According to GW (G0W0@r²SCAN), tetragonal Ag₂ZnSiTe₄ [I4̄] has a computed band gap of 1.59 eV.

At the r²SCAN+rVV10 level, Sr2ZnP2 [Cmc21] shows a computed band gap of 1.14 eV.

Experiment gives KH3Se2O6 (Pbcn) an optical gap of 4.88 eV (single crystal, 293 K, optical absorption edge). According to r²SCAN+D3, orthorhombic KH₃Se₂O₆ [Pbcn] has a computed band gap of 5.09 eV.

At the GW (G0W0@HSE06) level, rhombohedral ordered Hg₀.₅Cd₀.₅Se₀.₅S₀.₅ [R3m] shows a computed band gap of 1.00 eV.

According to HSE, monoclinic Bi₂Sn₄Se₇ [C2/m] has a computed band gap of 0.00 eV.

According to HSE, tetragonal W₅Mo [P4/mmm] has a computed band gap of 0.00 eV.

At the HSE level, monoclinic FrTlSb [C2/m] shows a computed band gap of 0.56 eV.

At the HSE level, orthorhombic CuAlSSe [I2₁2₁2₁] (under biaxial strain of +1% in the (010) plane) shows a computed band gap of 2.65 eV.

In the lab, LiGaTe2 (I-42d) shows a band gap of 2.41 eV (chalcopyrite, single crystal, 298 K). According to LAK, chalcopyrite LiGaTe₂ (geometry: r2SCAN-rVV10) has a computed band gap of 2.22 eV.

At the TASK level, monoclinic Ca₂InPN₄ [P2₁] shows a computed band gap of 2.97 eV.

According to DD-r²SCANH, orthorhombic YAgS₂ [P2₁2₁2₁] has a computed band gap of 2.84 eV.

At the r²SCAN level, orthorhombic CaAgCuCl₄ [Pnma] shows a computed band gap of 2.04 eV.

According to r²SCAN, orthorhombic Sc₆MgPd₅ [Immm] has a computed band gap of 0.00 eV.

At the GGA-PBEsol level, CrMnF6 [R-3] (on the lattice of CrNiF6) shows a computed band gap of 0.00 eV.

Measurements on MgSe (zinc blende, F-43m) find a band gap of 4.05 eV (300 K). According to M06-SX, orthorhombic MgSe [Pmmn] has a computed band gap of 3.77 eV.

According to AM05, rhombohedral PtNi₂In₄ [R3̄m] has a computed band gap of 0.00 eV.